{"formula": "NbTa3W2", "sg": "P4/mmm, tetragonal", "xc": "r2SCAN-L", "cell volume (6 atoms) [Å³]": 104.4}
{"formula": "Cl3I3Rb2Sn2", "sg": "Pmmm, orthorhombic", "xc": "PET-OMat-S (machine-learned potential)", "unit cell volume [Å³]": 423.3, "number of formula units Z": 1}
{"formula": "LaFeO3", "sg": "R-3c", "xc": "SOGGA", "cell volume (hexagonal axes) [Å³]": 332.3, "number of formula units Z": 6}
{"formula": "BaPbRu2O6", "sg": "P3m1", "xc": "SevenNet-0 (machine-learned potential)", "volume of the unit cell [Å³]": 154.5, "number of atoms in the cell": 10}
{"formula": "Al3Ga3Sb7Sc", "sg": "R3m, rhombohedral", "xc": "r2SCAN meta-GGA", "volume of the unit cell (hexagonal axes) [Å³]": 1266, "number of atoms in the cell": 42, "volume per atom [Å³]": 30.13}
{"formula": "Al7P5As2", "sg": "I-4m2", "xc": "GFN1-xTB (tight binding)", "unit cell volume [Å³]": 601.0, "number of atoms in the cell": 28, "volume per atom [Å³]": 21.46}
{"formula": "Al3BP3Sb", "sg": "P3m1, trigonal", "xc": "HSE06 hybrid DFT", "unit-cell volume [Å³]": 161.2, "number of atoms in the cell": 8}
{"formula": "D022 Al3Ta", "xc": "PBE0", "unit cell volume (Z = 2) [Å³]": 125.3, "volume per atom [Å³]": 15.66}
{"formula": "NaFe3(SO4)2(OH)6", "sg": "R-3m", "xc": "r2SCAN meta-GGA", "volume of the unit cell (hexagonal axes) [Å³]": 765.2, "number of formula units Z": 3}
{"formula": "I3InZn", "sg": "Pmma, orthorhombic", "xc": "r2SCAN+rVV10", "unit cell volume (10 atoms) [Å³]": 365.7}
{"formula": "AsCZr2", "sg": "P63/mmc, hexagonal", "xc": "r2SCAN meta-GGA", "cell volume [Å³]": 132.0, "number of atoms in the cell": 8}
{"formula": "Ag2Cs12S5", "sg": "C2/m, monoclinic", "xc": "DFT (PBE)", "cell volume V [Å³]": 2066, "number of formula units Z": 2}
{"formula": "La3SbSe6", "sg": "Cmc21, orthorhombic", "xc": "r2SCAN+rVV10", "unit cell volume (Z = 4) [Å³]": 1210}
{"formula": "Ge2PtSiSr", "sg": "I4mm, tetragonal", "xc": "DFT-LDA", "unit cell volume [Å³]": 189.6, "number of formula units Z": 2}
{"formula": "Au2K3RbSb2", "sg": "Pm, monoclinic", "xc": "HISS", "cell volume V (8 atoms) [Å³]": 283.4}
{"formula": "1T-PdTe2", "xc": "revPBE", "cell volume [Å³]": 77.85, "number of formula units Z": 1, "volume per atom [Å³]": 25.95}
{"formula": "Hg3S2Se", "sg": "R3m, rhombohedral", "xc": "DFT-LDA", "unit cell volume (hexagonal axes) [Å³]": 466.4, "number of formula units Z": 3}
{"formula": "Hf2CI2", "sg": "P-3m1", "xc": "r2SCAN meta-GGA", "unit cell volume (5 atoms) [Å³]": 115.8, "volume per atom [Å³]": 23.15}
{"formula": "Ga2N4SnZn", "sg": "Pc, monoclinic", "xc": "r2SCAN meta-GGA", "cell volume V [Å³]": 197.8, "number of formula units Z": 2}
{"formula": "Na2O3Zr", "sg": "C2/c, monoclinic", "xc": "HSE06 hybrid DFT", "volume of the unit cell [Å³]": 598.1, "number of atoms in the cell": 48}
{"formula": "AsCoZr", "sg": "P4/nmm, tetragonal", "xc": "SevenNet-0 (machine-learned potential)", "conventional cell volume (Z = 2) [Å³]": 104.8}
{"formula": "AlRe8TiZr2", "sg": "P3m1, trigonal", "xc": "DFT (PBEsol)", "cell volume V [Å³]": 197.2, "number of formula units Z": 1, "volume per atom [Å³]": 16.43}
{"formula": "ZnMoF6", "sg": "C2/m", "xc": "r2SCAN+U", "cell volume V [Å³]": 227.5, "number of atoms in the cell": 16}
{"formula": "O12P3SnTi2", "sg": "R-3c, rhombohedral", "xc": "r2SCAN+U", "volume of the conventional unit cell (hexagonal axes, Z = 6) [Å³]": 1436, "volume per atom [Å³]": 13.30}
{"formula": "AlGeNi12Si2", "sg": "I4/mmm, tetragonal", "xc": "DFT (PBE)", "unit cell volume [Å³]": 354.7, "number of atoms in the cell": 32}
{"formula": "CuAgHgSnS4", "sg": "I-4", "xc": "DFT (PBEsol)", "volume of the conventional unit cell [Å³]": 356.7, "number of atoms in the cell": 16}
{"formula": "Sb2S3", "sg": "Pnma", "xc": "HSE06+D3", "conventional cell volume (Z = 4) [Å³]": 459.6, "volume per atom [Å³]": 22.98}
{"formula": "Co6Ta5W", "sg": "Immm, orthorhombic", "xc": "r2SCAN meta-GGA", "remark": "doubtful: a missing or small moment may come from starting with too little spin, or none", "unit cell volume [Å³]": 330.5, "number of formula units Z": 2}
{"formula": "BaFe2S3", "sg": "Cmcm", "xc": "PET-OMat-S (machine-learned potential)", "unit cell volume (24 atoms) [Å³]": 505.0}
{"formula": "AuI3Rb", "sg": "C2/m, monoclinic", "xc": "DFT (PBEsol)", "conventional cell volume (Z = 4) [Å³]": 781.6}
{"formula": "Cu5La6Sb8", "sg": "P2221, orthorhombic", "xc": "r2SCAN meta-GGA", "volume of the unit cell [Å³]": 962.2, "number of atoms in the cell": 38}
{"formula": "BaCuZn3", "sg": "Pm-3m", "xc": "HSE06 hybrid DFT", "cell volume [Å³]": 113.5, "number of formula units Z": 1, "volume per atom [Å³]": 22.69}